DFT results

Q: What does GGA-PBEsol give for Ba2O6SnZr (space group I4/m)?
A: The volume of the unit cell is 285.5 Å³ and the number of atoms in the cell is 20.

Q: What does vdW-DF2 give for C6MgN6O6Sr2 (space group R-3)?
A: The unit-cell volume (hexagonal axes, 63 atoms) is 704.7 Å³ and the volume per atom is 11.19 Å³.